Simulation summary

## Cu3TiTe4 (space group P-43m)
r2SCAN+rVV10 results
net magnetic moment: 0.00 μB per atom

## Li₃C (space group C2/m)
DFT-r2SCAN results
net magnetic moment: 0.00 μB per atom